Computed values

r2SCAN meta-GGA run on AuGa (Pnma) finished: Au 5d PDOS at E_F (states/eV/Au atom) = 0.074, Ga 4s PDOS at E_F (states/eV/Ga atom) = 0.11, Ga 4p PDOS at E_F (states/eV/Ga atom) = 0.23
r2SCAN meta-GGA run on Fe2Rh7Pt2 (P-1) finished: Fe 3d PDOS at E_F (states/eV/Fe atom) = 0.56, Rh 4d PDOS at E_F (states/eV/Rh atom) = 1.23, Pt 5d PDOS at E_F (states/eV/Pt atom) = 0.63
r2SCAN meta-GGA run on LaAg4Au (F-43m) finished: La 5d PDOS at E_F (states/eV/La atom) = 0.95, La 4f PDOS at E_F (states/eV/La atom) = 0.090, Ag 4d PDOS at E_F (states/eV/Ag atom) = 0.064, Au 5d PDOS at E_F (states/eV/Au atom) = 0.029
r2SCAN meta-GGA run on Y3Rh9In3Si2 (P-62m) finished: Y 4d PDOS at E_F (states/eV/Y atom) = 0.30, Rh 4d PDOS at E_F (states/eV/Rh atom) = 0.45, In 5s PDOS at E_F (states/eV/In atom) = 0.030, In 5p PDOS at E_F (states/eV/In atom) = 0.39, Si 3p PDOS at E_F (states/eV/Si atom) = 0.20
r2SCAN meta-GGA run on LaAg9Zn3 (C2/m) finished: La 5d PDOS at E_F (states/eV/La atom) = 1.30, La 4f PDOS at E_F (states/eV/La atom) = 0.11, Ag 4d PDOS at E_F (states/eV/Ag atom) = 0.047, Zn 3d PDOS at E_F (states/eV/Zn atom) = 0.007
r2SCAN meta-GGA run on La2Au3ZnGa4 (P-4m2) finished: La 5d PDOS at E_F (states/eV/La atom) = 0.75, La 4f PDOS at E_F (states/eV/La atom) = 0.097, Au 5d PDOS at E_F (states/eV/Au atom) = 0.095, Zn 3d PDOS at E_F (states/eV/Zn atom) = 0.011, Ga 4s PDOS at E_F (states/eV/Ga atom) = 0.038, Ga 4p PDOS at E_F (states/eV/Ga atom) = 0.38
r2SCAN meta-GGA run on Y4SnGeN (Cmcm) finished: Y 4d PDOS at E_F (states/eV/Y atom) = 1.08, Sn 5s PDOS at E_F (states/eV/Sn atom) = 0.009, Sn 5p PDOS at E_F (states/eV/Sn atom) = 0.12, Ge 4s PDOS at E_F (states/eV/Ge atom) = 0.009, Ge 4p PDOS at E_F (states/eV/Ge atom) = 0.12, N 2p PDOS at E_F (states/eV/N atom) = 0.072
r2SCAN+rVV10 run on IrIn4S2 (C2/m) finished: Ir 5d PDOS at E_F (states/eV/Ir atom) = 0.34, In 5s PDOS at E_F (states/eV/In atom) = 0.056, In 5p PDOS at E_F (states/eV/In atom) = 0.081, S 3p PDOS at E_F (states/eV/S atom) = 0.040
r2SCAN meta-GGA run on La2Mg12Ga7 (P-3) finished: La 5d PDOS at E_F (states/eV/La atom) = 0.59, La 4f PDOS at E_F (states/eV/La atom) = 0.12, Ga 4s PDOS at E_F (states/eV/Ga atom) = 0.034, Ga 4p PDOS at E_F (states/eV/Ga atom) = 0.72
r2SCAN meta-GGA run on PtCu8Au2 (Immm) finished: Pt 5d PDOS at E_F (states/eV/Pt atom) = 0.32, Cu 3d PDOS at E_F (states/eV/Cu atom) = 0.11, Au 5d PDOS at E_F (states/eV/Au atom) = 0.072
r2SCAN meta-GGA run on AcCdSi (Imma) finished: Ac 6d PDOS at E_F (states/eV/Ac atom) = 0.86, Ac 5f PDOS at E_F (states/eV/Ac atom) = 0.13, Cd 4d PDOS at E_F (states/eV/Cd atom) = 0.010, Si 3p PDOS at E_F (states/eV/Si atom) = 0.20
r2SCAN meta-GGA run on Ca2In8Ga (P4/mmm) finished: Ca 3d PDOS at E_F (states/eV/Ca atom) = 0.34, In 5s PDOS at E_F (states/eV/In atom) = 0.10, In 5p PDOS at E_F (states/eV/In atom) = 0.31, Ga 4s PDOS at E_F (states/eV/Ga atom) = 0.075, Ga 4p PDOS at E_F (states/eV/Ga atom) = 0.19
r2SCAN meta-GGA run on Y5Pt2Bi (I4/mcm) finished: Y 4d PDOS at E_F (states/eV/Y atom) = 0.97, Pt 5d PDOS at E_F (states/eV/Pt atom) = 0.14, Bi 6s PDOS at E_F (states/eV/Bi atom) = 0.017, Bi 6p PDOS at E_F (states/eV/Bi atom) = 0.15
r2SCAN meta-GGA run on NbRh6Pt2 (C2/m) finished: Nb 4d PDOS at E_F (states/eV/Nb atom) = 0.37, Rh 4d PDOS at E_F (states/eV/Rh atom) = 1.10, Pt 5d PDOS at E_F (states/eV/Pt atom) = 0.78
r2SCAN meta-GGA run on Pd14AuTe (Amm2) finished: Pd 4d PDOS at E_F (states/eV/Pd atom) = 1.20, Au 5d PDOS at E_F (states/eV/Au atom) = 0.22, Te 5s PDOS at E_F (states/eV/Te atom) = 0.090, Te 5p PDOS at E_F (states/eV/Te atom) = 0.46
r2SCAN meta-GGA run on Zr11Sb18 (I-42d) finished: Zr 4d PDOS at E_F (states/eV/Zr atom) = 0.51, Sb 5s PDOS at E_F (states/eV/Sb atom) = 0.011, Sb 5p PDOS at E_F (states/eV/Sb atom) = 0.14
r2SCAN meta-GGA run on Y2Pt4InSn3 (P-4m2) finished: Y 4d PDOS at E_F (states/eV/Y atom) = 0.77, Pt 5d PDOS at E_F (states/eV/Pt atom) = 0.31, In 5s PDOS at E_F (states/eV/In atom) = 0.041, In 5p PDOS at E_F (states/eV/In atom) = 0.34, Sn 5s PDOS at E_F (states/eV/Sn atom) = 0.037, Sn 5p PDOS at E_F (states/eV/Sn atom) = 0.37
r2SCAN meta-GGA run on LaNi5H7 (P6_3mc) finished: La 5d PDOS at E_F (states/eV/La atom) = 0.31, La 4f PDOS at E_F (states/eV/La atom) = 0.059, Ni 3d PDOS at E_F (states/eV/Ni atom) = 0.61, H 1s PDOS at E_F (states/eV/H atom) = 0.062
r2SCAN meta-GGA run on Mg3Ni20B6 (Fm-3m) finished: Ni 3d PDOS at E_F (states/eV/Ni atom) = 0.54, B 2p PDOS at E_F (states/eV/B atom) = 0.14
r2SCAN meta-GGA run on Sr2AgIn3Sn4 (P-4m2) finished: Sr 4d PDOS at E_F (states/eV/Sr atom) = 0.17, Ag 4d PDOS at E_F (states/eV/Ag atom) = 0.034, In 5s PDOS at E_F (states/eV/In atom) = 0.091, In 5p PDOS at E_F (states/eV/In atom) = 0.16, Sn 5s PDOS at E_F (states/eV/Sn atom) = 0.061, Sn 5p PDOS at E_F (states/eV/Sn atom) = 0.29
r2SCAN meta-GGA run on MgPd2Si2 (Fmmm) finished: Pd 4d PDOS at E_F (states/eV/Pd atom) = 0.21, Si 3p PDOS at E_F (states/eV/Si atom) = 0.43
r2SCAN meta-GGA run on Ti3Ru4Si (R-3m) finished: Ti 3d PDOS at E_F (states/eV/Ti atom) = 0.058, Ru 4d PDOS at E_F (states/eV/Ru atom) = 0.017, Si 3p PDOS at E_F (states/eV/Si atom) = 0.075
r2SCAN+rVV10 run on La6Co2Rh (P-31m) finished: La 5d PDOS at E_F (states/eV/La atom) = 1.07, La 4f PDOS at E_F (states/eV/La atom) = 0.085, Co 3d PDOS at E_F (states/eV/Co atom) = 0.28, Rh 4d PDOS at E_F (states/eV/Rh atom) = 0.11
r2SCAN meta-GGA run on CaMnCoGe2 (I-4m2) finished: Ca 3d PDOS at E_F (states/eV/Ca atom) = 0.14, Mn 3d PDOS at E_F (states/eV/Mn atom) = 0.34, Co 3d PDOS at E_F (states/eV/Co atom) = 0.64, Ge 4s PDOS at E_F (states/eV/Ge atom) = 0.019, Ge 4p PDOS at E_F (states/eV/Ge atom) = 0.18